Q: What does r2SCANh give for NaMo2O5 [C2/m]?
A: The volume is 11.7 Å^3/atom.

Q: What does SCAN give for Sc2Co2MnCuGe4 [C222]?
A: The electronic DOS in a window of about ±0.2 eV centered on the Fermi energy is 0.402 states/eV per atom, the spin polarisation near the Fermi level is -9.10 % and the largest local magnetic moment (spin contribution) is 3.429 Bohr magnetons.